Calculated properties

According to PET-OMAD-S (machine-learned potential), GaAl$_{2}$P$_{3}$ (Imm2, #44) has a cell volume (12 atoms) of 244.2 Å³ and a volume per atom of 20.35 Å³.
According to MACE-MPA-0 (machine-learned potential), GeSeS (P2/m, #10) has a cell volume (Z = 2) of 144.2 Å³.